Calculated properties

formula	symmetry	system	theory	remark	result
ordered Ta₀.₅Nb₀.₅N	#44	biaxially strained by -3% in the (001) plane, cell otherwise fixed	LDA	doubtful: the gap is so narrow that the bands may be crossed or inverted	calculated minimum direct band gap 0.874 eV
ScZr₂Ga₂	#127	-	r²SCAN	-	logarithmic derivative of the magnetic moment with respect to volume 1.83; bulk modulus 107 GPa
SrCu2O3	Cmmm	at 600 K	r²SCAN	-	Λ_median of heat-carrying phonons 8.0 nm; median vg (heat carriers) 3.3 km s⁻¹; median phonon lifetime (heat-carrying modes) 2.7 ps
Sr₂O(CN₂)	#166	Cl_{O}, in the growth regime where the defect forms most readily	r²SCAN with HSE06 band edges	further charges may be stable	formation energy (charge +1, Fermi level at VBM) -2.41 eV
La8Mg	I4/mmm	-	r²SCAN	-	calculated band gap 0.00 eV
NbAtCl₃	#71	-	r²SCAN+rVV10 shifted to the HSE06 gap	-	refractive index at 589 nm for light polarized along a 2.87; nb(589 nm) 2.54; index of refraction along c at a wavelength of 589 nm 2.68
BaCeO2Cl	P4mm	-	r²SCAN+U shifted to the HSE06 gap	-	calculated blueshift of the absorption onset from the bandgap 0.60 eV; direct absorption onset at α = 10 μm⁻¹ 6.39 eV; α_dir(589 nm) 0.00 per μm; photovoltaic efficiency limit of a 0.5 μm film from direct optical transitions 3.7 %
SrAu₃Al₂	#62	(100) surface, Au-terminated, with Sr beneath	r²SCAN	-	average surface stress (fxx + fyy)/2 (positive in tension) -0.1 N/m
Mg₁₅Te₄Se₁₁	#156	-	r²SCAN	-	net magnetization 0.00 Bohr magnetons per atom
ZnSn₃O₄	#225	(110) surface	r²SCAN	-	γ_surf 0.40 J m-2
CaO₃	#41	-	r²SCAN	-	static k value 8.8
Ba₂CdSe₃	#62	-	r²SCAN+rVV10	-	E_above_hull 0.0 meV/atom; cohesion energy 4.18 eV per atom; D_calc 5.56 g cm⁻³